Calculated properties

r2SCAN gives Ge2TaO6 (P-31m) a maximum on-site magnetic moment of 0.34 μ_B, a μ0M of 0.00 T, a modulus of the electron spin polarization P(EF) of 0.00 % and a magnetic energy difference ΔE = E_other − EFM (lowest-energy other order) of -9 meV per magnetic atom.
r²SCAN+rVV10 with HSE06 band edges predicts that a N-for-Te substitution in Zn2TeSe (P-4m2) (in the growth regime where the defect forms most readily) has a formation energy E_f of the defect with charge 0 for a Fermi level at the top of the valence band of 2.39 eV and a formation energy E_f of the defect with charge -1 for a Fermi level at the top of the valence band of 2.46 eV.
r²SCAN+rVV10 predicts that Sn6AsSe3S2 (C2/m) has a mean Bader charge on tin atoms of 0.93 e, a mean Bader charge on arsenic atoms of -0.89 e, a mean Bader charge on selenium atoms of -0.88 e and a mean Bader charge on sulfur atoms of -1.03 e.
r2SCAN gives La2Au4SnBi intermetallic (P-3m1) a calculated E_gap of 0.00 eV.
HSE06 predicts that Ga substituting for In in Ba3In2P4 (C2/c) (1 in 8) has a calculated largest spacing between adjacent energy levels near the Fermi level of 1.830 eV and a calculated electronic gap between occupied and empty levels of 1.830 eV.
r2SCAN gives the zinc niobium fluoride ZnNbF6 (P21/c) (remark: the magnetic order is undecided) a maximum on-site magnetic moment of 0.51 μ_B, a μ0M of 0.00 T and a magnetic energy difference ΔE = E_other − EFM (lowest-energy other order) of 0.0 meV per magnetic atom.
r2SCAN predicts that Lu2CuGa3 (P3m1) has a magnetic moment per atom of 0.00 μB per atom.
r²SCAN+rVV10 with HSE06 band edges gives the Hf vacancy in hafnium disulfide (P63/mmc) (in the growth regime where the defect forms most readily) a formation energy E_f of the defect with charge +2 for a Fermi level at the top of the valence band of 2.64 eV, a formation energy E_f of the defect with charge +1 for a Fermi level at the top of the valence band of 3.05 eV, a formation energy E_f of the defect with charge 0 for a Fermi level at the top of the valence band of 3.23 eV, a formation energy E_f of the defect with charge -1 for a Fermi level at the top of the valence band of 4.64 eV, a formation energy E_f of the defect with charge -2 for a Fermi level at the top of the valence band of 5.78 eV and a formation energy E_f of the defect with charge -3 for a Fermi level at the top of the valence band of 8.00 eV.
r²SCAN+rVV10 with HSE06 band edges gives the W vacancy in 3R-tungsten diselenide (remark: further charges may be stable) a zero-phonon energy for hole capture at a centre of charge -2 of 0.89 eV, a relaxation energy for hole capture in charge state -2 of 0.07 eV, a photoluminescence peak energy for radiative recombination of a valence-band hole with the defect in charge state -2 of 0.82 eV and a PL FWHM (300 K, hole capture, initial charge -2) of 0.14 eV.
r²SCAN+rVV10 with HSE06 band edges gives titanium dioxide (101) (I41/amd) on tantalum(V) nitride (001) (Cmcm) a valence-band edge of the film above that of the substrate of -1.58 eV and a conduction-band edge of the film above that of the substrate of -0.222 eV.
r2SCAN gives CrB2O6 (Ibam) a formation energy of -2.07 eV atom⁻¹.
r2SCAN gives Pd2PtAg2 (R-3m) a Pd 4d partial density of states at the Fermi level per eV per Pd atom of 0.94, a Pt 5d partial density of states at the Fermi level per eV per Pt atom of 1.23 and an Ag 4d partial density of states at the Fermi level per eV per Ag atom of 0.041.
r²SCAN+U+rVV10 predicts that WHBr6 (P-1) has an occupation n_5d per W atom of 4.3, an occupation n_1s per H atom of 0.6, a VBM-referenced center of mass of the occupied H 1s partial DOS of -6.05 eV, an occupation n_4p per Br atom of 5.2 and a VBM-referenced center of mass of the occupied Br 4p partial DOS of -2.25 eV.
r2SCAN predicts that a Zn-for-Y substitution in cubic yttria (Ia-3) has a metastable (-2/-1) thermodynamic transition level above the valence band edge of 4.80 eV.
r2SCAN gives Ta4GaGeC2 (P-6m2) a calculated E_gap of 0.00 eV.
HSE06 + spin-orbit coupling predicts that electrons in the conduction band of Hg4Te2SeS (I-42m) has a thermoelectric power (TEP) at 300 K with doping of 1e+18 per cubic centimetre of -84 μV/K and a thermoelectric power (TEP) at 300 K with doping of 1e+19 per cubic centimetre of -55 μV/K.